Computed values

Q: What does HSE give for Sn4Ga2Sr [Pm]?
A: The volume of the unit cell (Z = 1) is 209.7 Å³.